compound & space group & functional & result \\
\hline
johachidolite CaAlB$_3$O$_7$ & - & r2SCAN meta-GGA & conventional cell volume (Z = 4) 407.5 Å³; volume per atom 8.490 Å³ \\
La$_2$MnSb$_4$ & P-4m2 & r2SCAN meta-GGA & volume of the conventional unit cell (Z = 1) 207.3 Å³; volume per atom 29.62 Å³ \\
YPt2Al & P63/mmc & PET-MAD-S 1.6 (machine-learned potential) & volume of the unit cell 150.4 Å³; number of formula units Z 2 \\
WRh$_3$Al$_2$ & P4/mmm & DFT-LDA & volume of the unit cell 79.78 Å³; number of formula units Z 1 \\
GaAlAs$_2$ & P-4m2 & PBE+D3(BJ) & volume of the unit cell 182.9 Å³; number of formula units Z 2; volume per atom 22.86 Å³ \\
Mo2IrCo & P4/mmm & vdW-DF-cx & cell volume V (4 atoms) 54.77 Å³ \\
YZrB4 & P6/mmm & r2SCAN+rVV10 & cell volume V (Z = 1) 66.55 Å³ \\
Mg5Au6In & Immm & r2SCAN meta-GGA & unit-cell volume (24 atoms) 428.9 Å³; volume per atom 17.87 Å³ \\
NaAlSnS$_4$ & I-4 & HSE06 hybrid DFT & volume of the conventional unit cell 366.9 Å³; number of atoms in the cell 14 \\
HgSn & Pm-3m & HSE06 hybrid DFT & cell volume V (2 atoms) 51.64 Å³; volume per atom 25.82 Å³ \\
alpha-OsP4 & P21/c & r2SCAN+rVV10 & unit cell volume (Z = 2) 154.2 Å³; volume per atom 15.42 Å³ \\
Sr$_2$ZrSe$_4$ & P2$_1$/c & r2SCAN meta-GGA & volume of the conventional unit cell 1562 Å³; number of formula units Z 8; volume per atom 27.89 Å³ \\